Simulation summary

r2SCAN meta-GGA gives alpha-Ga4GeO8 (C2/m, No. 12) a mh* (Fröhlich model) of 5.5 m_e and a Fröhlich-model mass m* of conduction electrons of 0.29 m_e.